Computed values

TiAl3-type Ga₃Nb, +1.6% uniaxial strain along [001], other dimensions held | PET-OMat-S (machine-learned potential) | energy relative to the unstrained cell: 3.065 meV/atom | uniaxial stress, positive in tension: 3.734 GPa
amorphous Zn₀.₃₃Ga₀.₃In₀.₂₃Al₀.₁₄O₁.₃₃₅ | r2SCAN+rVV10 (remark: a learned potential made the glass; this method failed its lab check; its conductivities tend to be low) | Allen-Feldman thermal conductivity (600 K): 0.843 W/(m K)
Sr₂Ca₂SbBiSe (space group #107), on the lattice of Ba2Ca2SbBiSe | vdW-DF-cx | calculated smallest direct gap: 0.631 eV
ScAuSe2 (space group R-3m) | HISS | calculated smallest direct gap: 2.346 eV
AuPtLa (space group #12) | DFT-r2SCAN | elastic constant (C46): -1.8 GPa
Y5BiP4 (space group R-3m) | DFT-r2SCAN | resistivity times mean free path along worst axis: 607 ×10⁻¹⁶ Ω m²
amorphous Nb–O (28.6 at.% Nb and 71.4 at.% O), N substitutional on O (NO), mean over sites | DFT-r2SCAN (remark: the same calculation in HSE06 failed its lab check; a learned potential made the glass) | transition level above valence band (+1/0): 2.05 eV | transition level above valence band (0/-1): 1.01 eV | transition level above valence band (+1/-1): 1.53 eV
PrKGeSe₄ (space group #4) | r2SCAN+rVV10 and r2SCAN | elastic constant (C11): 60.0 GPa | elastic constant (C12): 14.5 GPa | elastic constant (C13): 12.5 GPa | elastic constant (C22): 54.6 GPa | elastic constant (C23): 10.3 GPa | elastic constant (C33): 35.6 GPa
ordered HgS₀.₈Te₀.₂ (space group #160) | Stillinger-Weber (force field) | volume: 27 Å³/atom
GaIn₂YS₆ (space group #15) | r2SCAN+rVV10 | calculated band gap: 2.1 eV
LuYO₄ (space group #8), (1 0 0) surface, O termination above O and Lu, from the bulk band edges | DFT-HSE06 | surface ionization energy: 7.3 eV
B₄P₂NSb (space group #115) | MS0 | volume: 12 Å³/atom
Sr2Ti7O16 (space group R-3) | DFT-HSE06 | calculated least direct gap: 4.22 eV | calculated band gap with spin-orbit coupling: 4.16 eV
Rb₄OI₂ (space group #139) | r2SCAN+rVV10 | electron mass (in the ab plane): 0.35 m_e | electron mass (along c): 0.40 m_e
ZnMg₂As₂ (space group #72) | DFT-r2SCAN | bulk modulus: 64 GPa
CuAu-ordered AlCuSe₂ (space group #115) | r2SCAN+rVV10 | quadrupole coupling size (Al): 1.16 MHz | highest NQR line (Al): 0.348 MHz | field gradient Vzz (Se): -7.39 ×10²¹ V/m² | field gradient's asymmetry (Se): 0.03
In₂EuAs₂ (space group #194) | r2SCAN+rVV10 | spin polarisation of current: 18 %
Ga₅Lu₃O₁₂ (space group #230), H at an interstitial site (Hᵢ) | DFT-HSE06 | transition level above valence band (+1/-1): 4.43 eV | transition level below conduction band (+1/-1): 0.77 eV
Cu₂CaSiS₄ (space group #121), +1.6% uniaxial strain along [100], other dimensions held | DFT-r2SCAN | lowest optical phonon at the zone centre (negative if imaginary): 69.91 cm⁻¹ | mean electronic relative permittivity: 6.104 | long-wavelength refractive index (mean over directions): 2.471
BaTmFe4O7 (space group P21) | DFT-HSE06 | electronic permittivity: 4.40 | refractive index: 2.10 | birefringence: 0.048 | reflectance below the gap: 0.126 | electronic polarisability: 22.6 Å³ per formula unit
KPrSe₂O₈ (space group #14) | DFT-r2SCAN | shear modulus: 25.1 GPa | Young's modulus: 62.6 GPa | Poisson ratio: 0.25 | density: 4.30 g/cm³ | hydrostatic bulk modulus: 39.4 GPa | universal anisotropy index: 0.62
ordered In₀.₇₅Ga₀.₂₅P (space group #215), carriers: holes, per-atom: 0.05 | DFT-PBEsol | superconducting temperature with 0.05 holes per atom: 0.0 K | superconducting temperature by anisotropic theory with 0.05 holes per atom: 0.0 K | electron-phonon coupling λ with 0.05 holes per atom: 0.18 | logarithmic mean energy of the phonons that couple with 0.05 holes per atom: 16.2 meV
Sn₂KCl₅ (space group #140), n-type carriers | r2SCAN with spin–orbit coupling | highest power factor over relaxation time (300 K): 10 ×10¹⁰ W/(m K² s) | highest power factor over relaxation time (600 K): 27 ×10¹⁰ W/(m K² s) | highest power factor over relaxation time (900 K): 42 ×10¹⁰ W/(m K² s)
KBiF4 (space group P4/mmm) | DFT-r2SCAN | volume: 16 Å³/atom